{"compound": "trigonal Tb2O2Se (terbium oxyselenide)", "space_group": "P-3m1", "method": "r2SCAN", "rigidity modulus [GPa]": 68, "tensile modulus [GPa]": 171}
{"compound": "cubic Sr2TiIrO6 (strontium titanium iridium oxide)", "space_group": "Fm-3m", "method": "r2SCAN", "rigidity modulus [GPa]": 95.6, "tensile modulus [GPa]": 247, "Poisson ratio": 0.29, "volumetric mass density [g/cm3]": 7.03, "incompressibility K [GPa]": 196, "Ranganathan–Ostoja-Starzewski anisotropy index": 0.14}
{"compound": "Sc6ReO12", "space_group": "R-3", "method": "r2SCAN", "rigidity modulus [GPa]": 71.8, "tensile modulus [GPa]": 190, "Poisson ratio": 0.32, "volumetric mass density [g/cm3]": 5.01, "incompressibility K [GPa]": 179, "Ranganathan–Ostoja-Starzewski anisotropy index": 1.2}
{"compound": "tetragonal MoSi (molybdenum silicide)", "space_group": "P4/nmm", "method": "r2SCAN", "rigidity modulus [GPa]": 158, "tensile modulus [GPa]": 388}
{"compound": "V9Ir", "space_group": "C2/m", "method": "r2SCAN", "rigidity modulus [GPa]": 52.1, "tensile modulus [GPa]": 145, "Poisson ratio": 0.39, "volumetric mass density [g/cm3]": 8.17, "incompressibility K [GPa]": 218, "Ranganathan–Ostoja-Starzewski anisotropy index": 0.86}
{"compound": "rhombohedral Y2PtAl6Si4 (yttrium platinum aluminum silicide)", "space_group": "R-3m", "method": "r2SCAN", "rigidity modulus [GPa]": 54.8, "tensile modulus [GPa]": 137, "Poisson ratio": 0.25, "volumetric mass density [g/cm3]": 4.25, "incompressibility K [GPa]": 92.0, "Ranganathan–Ostoja-Starzewski anisotropy index": 0.22}
{"compound": "tetragonal intermetallic Fe4CoGa", "space_group": "P4/mmm", "method": "r2SCAN", "rigidity modulus [GPa]": 57}
{"compound": "rhombohedral TaNb6Ge (tantalum niobium germanide)", "space_group": "R-3m", "method": "r2SCAN", "rigidity modulus [GPa]": 45.1, "tensile modulus [GPa]": 125, "Poisson ratio": 0.38, "volumetric mass density [g/cm3]": 9.56, "incompressibility K [GPa]": 179, "Ranganathan–Ostoja-Starzewski anisotropy index": 0.96}